DFT results

Formula  Symmetry  Case  Theory  Remark  Result
HfTi$_3$O$_8$  No. 2  H$_{\mathrm{i}}$ defect, at the defect's most favorable μ limit  r2SCAN with HSE06 band edges  -  E$_{form}$ at the VBM (q = +1) -1.78 eV; E$_{form}$ at the VBM (q = 0) 1.77 eV; E$_{form}$ at the VBM (q = -1) 5.66 eV
CrB-type NiB  -  Sn$_{\mathrm{Ni}}$ defect, substituted fraction x = 1/12  DFT-LDA  -  density of states within about 0.4 eV of the Fermi energy 0.438 states/eV per atom
Zn2GeO4  R-3  -  MS2  -  ΔE$_f$ -1.59 eV/atom
Ni4CoO8  C2/m  -  r2SCAN+U  -  density ρ 5.40 g/cc; energy above the convex hull of competing phases 75 meV/atom; total DOS at the Fermi energy 0.12 per eV per atom
BaAl$_2$  No. 227  (111) facet, outermost layer half a plane of Al, subsurface Ba  r2SCAN meta-GGA  -  outward relaxation of surface Al atoms relative to the slab center -1.12 Å
CdS  No. 160  electrons in the conduction band  r2SCAN + SOC  -  thermoelectric power (TEP) at 600 K with doping of 1e+18 per cubic centimetre -353 μV K⁻¹; thermoelectric power (TEP) at 600 K with doping of 1e+19 per cubic centimetre -170 μV K⁻¹; thermoelectric power (TEP) at 600 K with doping of 1e+20 per cubic centimetre -53 μV K⁻¹
ZrMnSi  Pnma  -  r2SCAN meta-GGA  -  average volume per atom 16.2 Å3/atom
InBi  No. 129  electrons in the conduction band  HSE06 + SOC  -  thermoelectric power (TEP) at 900 K with doping of 1e+18 per cubic centimetre 43 μV K⁻¹; thermoelectric power (TEP) at 900 K with doping of 1e+19 per cubic centimetre 42 μV K⁻¹; thermoelectric power (TEP) at 900 K with doping of 1e+20 per cubic centimetre 31 μV K⁻¹; thermoelectric power (TEP) at 900 K with doping of 1e+21 per cubic centimetre -66 μV K⁻¹
Cu$_2$BeSnTe$_4$  No. 82  (110) facet  r2SCAN+rVV10  may be polar  γ$_{surf}$ 0.56 J/m²
AlRuF$_6$  No. 148  -  r2SCAN meta-GGA  -  Weiss temperature -0.17 K
Ba3Sb2O  Pbam  -  r2SCAN + SOC  The undoped crystal's own electrons and holes change the coefficient by 10 μV/K or more up to 10¹⁸ per cm³ at 600 K and up to 10¹⁹ at 900 K, and the second set's often at heavier doping and lower temperature too. Those values, of which some even have their sign reversed, hang on the gap, and on giving electrons and holes the same relaxation time. r2SCAN usually makes a gap too narrow. HSE06 gives these bands a gap of 0.90 eV  n$_i$ at room temperature 2.2e+14 cm^-3; n$_i$ at 600 K 3.7e+17 cm^-3; n$_i$ at 900 K 6.1e+18 cm^-3
K$_2$VF$_5$  No. 123  -  HSE06 hybrid DFT  -  Δn at 193 nm (HSE06 bands) 0.170; HSE06 refractive index at 193 nm 1.50